hexagonal AlNbN2 in P63/mmc, hexagonal was studied in r²SCAN, where its formation enthalpy equals -1.4 eV per atom. Within r²SCAN, tetragonal SnGe2Si in I-42d, tetragonal is found to have a formation enthalpy of 0.0 eV per atom. Within PBE, cubic CsK3F4 in Pm-3m, cubic is found to have a formation enthalpy of -2.7 eV per atom. HgBe2S3 in P3m1 was studied in LDA, where its formation enthalpy equals -0.8 eV per atom. Within PBE, monoclinic KSrVS4 in P21, monoclinic is found to have a formation enthalpy of -1.4 eV per atom. Within r²SCAN+rVV10, trigonal Mg2Os(CN)6 in P-31m, trigonal is found to have a formation enthalpy of -0.3 eV per atom. Within BEEF-vdW, CaEuNH in P63mc is found to have a formation enthalpy of -0.8 eV per atom. Within r²SCAN, orthorhombic Cu2CoPtAl4 in Cmmm, orthorhombic is found to have a formation enthalpy of -0.5 eV per atom. monoclinic AgHgBr3 in Cc, monoclinic was studied in r²SCAN+rVV10, where its formation enthalpy equals -0.5 eV per atom. MnCl2 in P-31m was studied in r²SCAN, where its formation enthalpy equals -1.6 eV per atom. Experiment gives MnCl2 (CdCl2 type, R-3m) a formation enthalpy of -115.2 kcal/mol (298 K). hexagonal Hf3ScB8 in P6/mmm, hexagonal was studied in PBEsol, where its formation enthalpy equals -1.1 eV per atom. monoclinic P3N4H2Br7 in Cm, monoclinic was studied in r²SCAN+D4, where its formation enthalpy equals -0.4 eV per atom.